Calculated properties

Hf₂Ru₅InB₂ (P4/mbm, #127) was studied in r²SCAN, where its magnitude of C_Q(In) equals 80.0 MHz, its highest In NQR frequency equals 13.3 MHz, its zz component of the B electric-field-gradient tensor in its principal axis system equals 0.23 ×10²¹ V/m², its quadrupole asymmetry parameter for boron equals 0.25, its magnitude of C_Q(B) equals 0.230 MHz and its highest B NQR frequency equals 0.116 MHz. BiTiRuO₆ (P312, #149) was studied in r²SCAN, where its magnitude of C_Q(Ti) equals 6.00 MHz, its highest Ti NQR frequency equals 1.28 MHz, its zz component of the Ru electric-field-gradient tensor in its principal axis system equals 1.09 ×10²¹ V/m², its quadrupole asymmetry parameter for ruthenium equals 0.09, its magnitude of C_Q(Ru) equals 12.1 MHz and its highest Ru NQR frequency equals 3.62 MHz. Nb₂NiTe₆ (C2/m, #12) was studied in r²SCAN+rVV10, where its magnitude of C_Q(Nb) equals 21.9 MHz and its highest Nb NQR frequency equals 3.55 MHz. ZrNiAl-type GdPdAl was studied in r²SCAN, where its magnitude of C_Q(Al) equals 3.75 MHz and its highest Al NQR frequency equals 1.10 MHz. RbMgNiCl₆ (C2, #5) was studied in r²SCAN+U+rVV10, where its magnitude of C_Q(Mg) equals 3.19 MHz, its highest Mg NQR frequency equals 0.866 MHz, its zz component of the Ni electric-field-gradient tensor in its principal axis system equals -2.77 ×10²¹ V/m², its quadrupole asymmetry parameter for nickel equals 0.09, its magnitude of C_Q(Ni) equals 10.9 MHz and its highest Ni NQR frequency equals 5.44 MHz. TmNiGa2 (Cmcm) was studied in r²SCAN, where its magnitude of C_Q(Ga) equals 25.1 MHz and its highest Ga NQR frequency equals 12.6 MHz. vanadyl arsenate (P2₁/c, #14) was studied in r²SCAN, where its magnitude of C_Q(As) equals 23.6 MHz and its highest As NQR frequency equals 13.6 MHz. Within r²SCAN, BaMgAg₂ (R-3m, #166) is found to have a magnitude of C_Q(Mg) of 11.6 MHz, a highest Mg NQR frequency of 3.49 MHz, a zz component of the Ag electric-field-gradient tensor in its principal axis system of 9.83 ×10²¹ V/m² and a quadrupole asymmetry parameter for silver of 0.00. C₂₀H₁₂Cl₄N₂O₂ (P-1, #2) was studied in r²SCAN+rVV10, where its magnitude of C_Q(N) equals 3.44 MHz and its highest N NQR frequency equals 2.81 MHz. Within r²SCAN, ordered Cu₃In₀.₅Al₀.₅ (Pmm2, #25) is found to have a magnitude of C_Q(Al) of 1.56 MHz and a highest Al NQR frequency of 0.462 MHz. Within r²SCAN, ZrNiB₄ (Pbam, #55) is found to have a magnitude of C_Q(Ni) of 13.5 MHz and a highest Ni NQR frequency of 6.80 MHz. Within r²SCAN, LaPdAl (Pbcm, #57) is found to have a magnitude of C_Q(Pd) of 140 MHz, a highest Pd NQR frequency of 40.0 MHz, a zz component of the Al electric-field-gradient tensor in its principal axis system of -1.27 ×10²¹ V/m², a quadrupole asymmetry parameter for aluminum of 0.81, a magnitude of C_Q(Al) of 4.50 MHz and a highest Al NQR frequency of 1.23 MHz.